Simulation summary

- Se$_{3}$Ta [P2$_{1}$/m, no. 11], evaluated at temperature T = 300 K: r2SCAN+rVV10 median group speed of heat-carrying modes in the direction of best heat conduction 1.6 km s⁻¹, median phonon lifetime (heat-carrying modes, κ$_{max}$ direction) 19 ps
- β-Al$_{0.75}$In$_{0.5}$Ga$_{0.75}$O$_{3}$/β-Ga$_{1.5}$Al$_{0.5}$O$_{3}$ heterostructure on β-Ga$_{2}$O$_{3}$(001): a dielectric-dependent hybrid with spin–orbit coupling E$_{c}$(β-Ga1.5Al0.5O3) - E$_{c}$(β-Al0.75In0.5Ga0.75O3) 0.311 eV, calculated E$_{g}$(β-Al$_{0.75}$In$_{0.5}$Ga$_{0.75}$O$_{3}$) 4.990 eV, calculated E$_{g}$(β-Ga1.5Al0.5O3) 5.391 eV
- Pt5Ga2Al [Pbam]: r2SCAN zz component of the Ga electric-field-gradient tensor in its principal axis system 4.53 ×10²¹ V/m², quadrupole asymmetry parameter for gallium 0.23, magnitude of the Ga quadrupole coupling constant 18.7 MHz, max. NQR freq. (Ga) 9.45 MHz, zz component of the Al electric-field-gradient tensor in its principal axis system -2.17 ×10²¹ V/m², quadrupole asymmetry parameter for aluminum 0.88
- C10H6N4O4S2 [P21/c]: r2SCAN+rVV10 2p orbital population per C atom (occupied states) 2.6, C 2p-band center vs. VBM (occupied states) -5.79 eV, 1s orbital population per H atom (occupied states) 0.7, H 1s-band center vs. VBM (occupied states) -6.70 eV, 2p orbital population per O atom (occupied states) 4.4, O 2p-band center vs. VBM (occupied states) -4.22 eV
- BCs$_{3}$Ge$_{2}$O$_{7}$ [C2/c, no. 15]: r2SCAN mean atoms-in-molecules (AIM) basin volume for Cs 34.6 Å3, mean atoms-in-molecules (AIM) basin volume for Ge 7.9 Å3, mean atoms-in-molecules (AIM) basin volume for B 1.2 Å3, mean atoms-in-molecules (AIM) basin volume for O 16.3 Å3
- Lu4Hf3O12 [P-1], O vacancy, site 2i at 0.17 0.43 0.57: r2SCAN with HSE06 band edges (remark: further charges may be stable) N$_{unpaired}$ (q = +2) 0.00, N$_{unpaired}$ (q = +1) 1, N$_{unpaired}$ (q = 0) 0.00
- BaRh$_{2}$SbSn [P4/nmm, no. 129]: r2SCAN density of states at the Fermi energy including spin-orbit interaction 0.76 per eV per atom
- Be$_{2}$SSe [P$\bar{4}$m2, no. 115], evaluated at temperature T = 600 K: r2SCAN 3rd-order/2nd-order force ratio in percent for thermal displacements with classical statistics 22, percent 4-phonon contribution to τ⁻¹ of heat-carrying phonons 11, coherence contribution to lattice thermal conductivity in percent 0.00
- Sc6LuGaO [F-43m]: r2SCAN density of states within about 0.2 eV of the Fermi energy 0.622 states/eV per atom
- HgZn2S2Te [P3m1]: HSE06 calculated minimum direct band gap 0.792 eV
- Mo$_{2}$NdO$_{8}$Rb [Pbcn, no. 60], Mg replacing Nd: HSE06 (remark: 4f levels left out) ε(+1/0) − E$_{v}$ 0.79 eV, E$_{c}$ − ε(+1/0) 4.35 eV, ε(0/−1) − E$_{v}$ 1.09 eV, E$_{c}$ − ε(0/−1) 4.04 eV
- CuGe$_{4}$Pd$_{2}$ [R$\bar{3}$m, no. 166]: r2SCAN mean atoms-in-molecules (AIM) basin volume for Pd 18.1 Å3, mean atoms-in-molecules (AIM) basin volume for Cu 13.0 Å3, mean atoms-in-molecules (AIM) basin volume for Ge 17.4 Å3